Simulation summary

According to DFT-r2SCAN, IrLa2LiO6 (0 1 1) (space group P21/c, no. 14) (top layer O, then La, from the bulk band edges) has a surface ionization energy of 4.07 eV.